compound & symmetry & system & method & result \\
\hline
chromium disulfide (CrS2) & C2/m & lattice parameters set to TiS2 values & DFT-LDA & mean density of states in a window of roughly ±0.4 eV centred on EF 0.719 states/eV per atom; spin polarization near the Fermi level 80.91 %; largest on-site spin moment 2.412 Bohr magnetons \\
Tl3CaPu2Te6 & C2/m & - & r2SCAN+rVV10 & g(EF) 0.35 per eV per atom \\